Simulation summary

triclinic silver phosphide AgP15 (P-1), hydrogen at an interstitial site, under the most favorable growth conditions for the defect
functional: r2SCAN+rVV10 with HSE06 band edges
formation energy E_f of the defect with charge +1 for a Fermi level at the top of the valence band: 0.03 eV
formation energy E_f of the defect with charge -1 for a Fermi level at the top of the valence band: 2.56 eV

trigonal InGeS3 (P-31m), sulfur-site vacancy, under the most favorable growth conditions for the defect
functional: r2SCAN+rVV10 with HSE06 band edges
formation energy E_f of the defect with charge 0 for a Fermi level at the top of the valence band: 1.00 eV
formation energy E_f of the defect with charge -1 for a Fermi level at the top of the valence band: 3.04 eV
formation energy E_f of the defect with charge -2 for a Fermi level at the top of the valence band: 5.05 eV

triclinic niobium selenide Nb2Se9 (P-1), bromine on the selenium site, 2i, frac. coords. 0.23 0.43 0.09, growth conditions minimizing the defect's E_form
functional: r2SCAN+rVV10 with HSE06 band edges
remark: further charges may be stable
formation energy E_f of the defect with charge -1 for a Fermi level at the top of the valence band: 1.28 eV

vacancy-ordered double perovskite Cs2TeI6, terbium on the tellurium site, host decomposition products as atomic reservoirs
functional: r2SCAN+rVV10 with HSE06 band edges
remark: further charges may be stable
formation energy E_f of the defect with charge +1 for a Fermi level at the top of the valence band: 1.35 eV
formation energy E_f of the defect with charge 0 for a Fermi level at the top of the valence band: 0.74 eV
formation energy E_f of the defect with charge -1 for a Fermi level at the top of the valence band: 1.48 eV

monoclinic Sb2Se3 (C2/m), selenium-site vacancy, 4i, frac. coords. 0.12 0 0.96, growth conditions minimizing the defect's E_form
functional: r2SCAN+rVV10 with HSE06 band edges
remark: further charges may be stable
formation energy E_f of the defect with charge +2 for a Fermi level at the top of the valence band: -0.09 eV
formation energy E_f of the defect with charge +1 for a Fermi level at the top of the valence band: 0.50 eV
formation energy E_f of the defect with charge 0 for a Fermi level at the top of the valence band: 0.84 eV

Zn2SnSiN4 (Pmn21), Zn vacancy, in equilibrium with the phases into which the crystal would decompose
functional: r2SCAN with HSE06 band edges
formation energy E_f of the defect with charge +1 for a Fermi level at the top of the valence band: 5.24 eV
formation energy E_f of the defect with charge -1 for a Fermi level at the top of the valence band: 6.22 eV
formation energy E_f of the defect with charge -2 for a Fermi level at the top of the valence band: 7.50 eV

hexagonal actinium chloride AcCl3 (P6_3/m), oxygen on the chlorine site, under the most favorable growth conditions for the defect
functional: r2SCAN+rVV10 with HSE06 band edges
formation energy E_f of the defect with charge +2 for a Fermi level at the top of the valence band: 0.32 eV
formation energy E_f of the defect with charge +1 for a Fermi level at the top of the valence band: 0.51 eV
formation energy E_f of the defect with charge 0 for a Fermi level at the top of the valence band: 1.94 eV
formation energy E_f of the defect with charge -1 for a Fermi level at the top of the valence band: 3.64 eV

LaMg2NbN4 (Pmn21), Al on Mg's site, in the growth that favours it most
functional: r2SCAN with HSE06 band edges
remark: further charges may be stable
formation energy E_f of the defect with charge +1 for a Fermi level at the top of the valence band: -1.53 eV

LaAs2 (P21/c), Se on As's site, site 4e at 0.46 0.15 0.67, in the growth that favours it most
functional: r2SCAN+rVV10 with HSE06 band edges
formation energy E_f of the defect with charge +1 for a Fermi level at the top of the valence band: 0.78 eV
formation energy E_f of the defect with charge 0 for a Fermi level at the top of the valence band: 0.88 eV
formation energy E_f of the defect with charge -1 for a Fermi level at the top of the valence band: 1.01 eV

CuAu-ordered CuAlS2, hydrogen at an interstitial site, under the most favorable growth conditions for the defect
functional: r2SCAN with HSE06 band edges
formation energy E_f of the defect with charge +1 for a Fermi level at the top of the valence band: 1.00 eV
formation energy E_f of the defect with charge -1 for a Fermi level at the top of the valence band: 3.20 eV

tetragonal magnesium hafnium nitride MgHfN2 (I4_1/amd), hydrogen at an interstitial site, under the most favorable growth conditions for the defect
functional: r2SCAN with HSE06 band edges
formation energy E_f of the defect with charge +1 for a Fermi level at the top of the valence band: 0.05 eV
formation energy E_f of the defect with charge 0 for a Fermi level at the top of the valence band: 1.83 eV

Na3SbO3 (I-43m), interstitial Na, in the growth that favours it most
functional: r2SCAN with HSE06 band edges
formation energy E_f of the defect with charge +1 for a Fermi level at the top of the valence band: -0.72 eV

orthorhombic zinc beryllium telluride ZnBeTe2 (Pmn2_1), hydrogen at an interstitial site, under the most favorable growth conditions for the defect
functional: r2SCAN+rVV10 with HSE06 band edges
formation energy E_f of the defect with charge +1 for a Fermi level at the top of the valence band: 1.46 eV
formation energy E_f of the defect with charge -1 for a Fermi level at the top of the valence band: 3.12 eV

Na2Cu2ZrS4 (C2/m), Al on Zr's site, in the growth that favours it most
functional: r2SCAN with HSE06 band edges
formation energy E_f of the defect with charge 0 for a Fermi level at the top of the valence band: 1.30 eV
formation energy E_f of the defect with charge -1 for a Fermi level at the top of the valence band: 1.36 eV

La2ZnPdO6 (P21/c), interstitial O, in equilibrium with the phases into which the crystal would decompose
functional: r2SCAN with HSE06 band edges
remark: further charges may be stable
formation energy E_f of the defect with charge 0 for a Fermi level at the top of the valence band: 2.67 eV
formation energy E_f of the defect with charge -1 for a Fermi level at the top of the valence band: 5.83 eV
formation energy E_f of the defect with charge -2 for a Fermi level at the top of the valence band: 8.49 eV

cubic Y2O3 (Ia-3), interstitial Pd, in the growth that favours it most
functional: r2SCAN with HSE06 band edges
remark: further charges may be stable
formation energy E_f of the defect with charge -2 for a Fermi level at the top of the valence band: 14.13 eV
formation energy E_f of the defect with charge -3 for a Fermi level at the top of the valence band: 19.84 eV
formation energy E_f of the defect with charge -4 for a Fermi level at the top of the valence band: 26.37 eV